Task: estimate the HSE06+D3 result for a free-standing 2D crystal of InGa3Te2Se2 (Cm, No. 8) (1 layer).
Answer: theoretical minimum direct energy gap 1.554 eV

Task: estimate the WC result for RbGeO6I (P312, No. 149).
Answer: theoretical minimum direct energy gap 2.938 eV

Task: estimate the B1WC result for Cd2Be2SeTe3 (P3m1, No. 156).
Answer: theoretical minimum direct energy gap 1.643 eV

Q: What does HSE06+D3 give for C8H9NOS (P-1) (at 4.5 GPa)?
A: The theoretical minimum direct energy gap is 4.405 eV and the hole effective mass (harmonic mean over directions) is 1.746 m_e.

Q: What does HSE06 give for In2Ga3Al2P7 (R3m, No. 160) (-1.5% uniaxial strain along [1-100])?
A: The theoretical minimum direct energy gap is 1.942 eV.

Q: What does DD-r2SCANH give for Zr2TiS3H3I3 (Cm) (on the lattice of Zr2TiS3H3Br3)?
A: The theoretical minimum direct energy gap is 2.362 eV.

Task: estimate the HSE06 result for InGaAsSb (Cc, No. 9).
Answer: theoretical minimum direct energy gap 0.508 eV

Task: estimate the HSE06+D3(BJ) result for COS (R3m, No. 160).
Answer: theoretical minimum direct energy gap 6.249 eV, G_VRH 3.25 GPa, isotropic Young's modulus in the Voigt–Reuss–Hill (VRH) scheme 8.23 GPa, elastic tensor component C11 9.09 GPa, elastic tensor component C12 3.94 GPa and elastic tensor component C13 0.81 GPa